First-principles data

With r²SCAN shifted to the HSE06 gap + spin-orbit coupling, we obtain for BaCaAuBi (space group F-43m) a coefficient of direct absorption for 589 nm light of 62 per μm and a limiting efficiency of a 0.5-micrometre-thick solar cell based on the direct absorption spectrum of 12.3 %. Calculations on Ag8Se6S (space group Pm-3) with r²SCAN+rVV10 shifted to the HSE06 gap yield a coefficient of direct absorption for 589 nm light of 12 per μm and a limiting efficiency of a 0.5-micrometre-thick solar cell based on the direct absorption spectrum of 25.9 %.